Q: What does DFT (r2SCAN) give for SrAu₂Al₂ (space group P4/nmm)?
A: The plasma frequency is 4.97 eV, the rms Fermi velocity is 6.88 ×10⁵ m/s, the resistivity times mean free path is 14.1 ×10⁻¹⁶ Ω m², the lowest plasma frequency is 3.33 eV, the highest plasma frequency is 5.62 eV and the resistivity times mean free path along best axis is 11.0 ×10⁻¹⁶ Ω m².

Q: What does hybrid DFT (HSE06) give for ZnBeTe₂ (space group P-4m2)?
A: The lattice thermal conductivity in its best direction at 300 K by the Boltzmann equation in HSE06 is 21.64 W/(m K).

Task: estimate the DFT (r2SCAN) result for LaNb₇O₁₉ (space group P321).
Answer: electron Frohlich coupling 4.47, electron polaron binding 389 meV and mean longitudinal polar phonon 81 meV

Task: estimate the r2SCAN+rVV10 result for XeF₃ (space group P2₁/c).
Answer: energy above hull 3 meV/atom, cohesive energy 1.40 eV/atom, density 4.42 g/cm³ and formation energy with spin-orbit coupling -0.755 eV/atom

Q: What does optB86b-vdW give for NbF4 (space group I4/mmm)?
A: The volume is 13.7 Å³ per atom.

Q: What does DFT (r2SCAN) give for Sc₂Cu₃AgAl₆ (space group P-6m2)?
A: The volume is 16.2 Å³ per atom.

Task: estimate the DFT (r2SCAN) result for La₂MgCoZn (space group P4/mmm).
Answer: unscreened plasma energy of free electrons 3.51 eV, least unscreened plasma energy over polarisations 3.28 eV, lowest plasmon 11.35 eV, plasmonic quality −ε1/ε2 at 633 nm 0.46, sunlight absorbed by an opaque piece 38 % and daylight through a 10 nm film 32 %

Q: What does r2SCAN+rVV10 give for Na₂Mg₂BiAs (space group P4mm)?
A: The energy above hull is 26 meV/atom, the cohesive energy is 2.54 eV/atom, the density is 4.11 g/cm³ and the formation energy with spin-orbit coupling is -0.616 eV/atom.